Calculated properties

1. RhSBr (#12): r2SCAN+rVV10 mh at 20° to [100] 1.0 m₀, hole effective mass along the b axis 1.8 m₀, hole mass 20° off the ab-plane normal 2.5 m₀
2. C₁₀H₁₈O₄ (#14): r2SCAN+rVV10 [101̄] hole mass 1.3 m₀, hole effective mass along the b axis 23 m₀
3. Tb₃InS₆ (#58): DFT-r2SCAN hole effective mass along the b axis 1.1 m₀, effective hole mass along the crystallographic c axis 1.6 m₀, effective mass of holes in the a direction 1.8 m₀
4. Fr₂GeP₂ (#72): r2SCAN+rVV10 effective hole mass along the crystallographic c axis 0.67 m₀, hole effective mass along the b axis 1.6 m₀, effective mass of holes in the a direction 1.6 m₀
5. KSc₂F₇ (#65): DFT-r2SCAN effective mass of holes in the a direction 4.1 m₀, hole effective mass along the b axis 9.6 m₀
6. BaMgCdF6 (Imma): DFT-r2SCAN effective hole mass along the crystallographic c axis 2.4 m₀, effective mass of holes in the a direction 8.4 m₀, hole effective mass along the b axis 19 m₀
7. Li₂PHSe₄ (#31): DFT-r2SCAN hole effective mass along the b axis 0.74 m₀, effective mass of holes in the a direction 1.1 m₀, effective hole mass along the crystallographic c axis 2.9 m₀
8. C₁₀H₁₅As₅Cu₂FeI₂ (#2): r2SCAN+rVV10 m* of holes at 10° from the c-axis 9.9 m₀
9. Cs2AgFe3F12 (P-1): r2SCAN+U hole mass along an axis tilted 9° from [111̄] 7.4 m₀, hole mass along an axis tilted 10° from [11̄1̄] 37 m₀
10. CsHgAsSe₃ (#14): r2SCAN+rVV10 hole effective mass along the b axis 1.3 m₀, mh at 13° to [100] 2.0 m₀, hole mass 13° off the ab-plane normal 6.2 m₀
11. lanthanum chromate(V) (LaCrO₄) (#141): r2SCAN+U m* of holes parallel to the (001) plane 4.3 m₀, effective hole mass along the crystallographic c axis 4.8 m₀
12. Ba₃CrSn₂O₉ (#12): r2SCAN+U hole effective mass along the b axis 2.7 m₀, effective hole mass along the crystallographic c axis 7.3 m₀, effective mass of holes in the a direction 17 m₀